Calculated properties

CdHg3MgSe5 (Imm2, no. 44) (at 4.5 GPa) was studied in HSE06 hybrid DFT, where its calculated band gap equals 0.95 eV.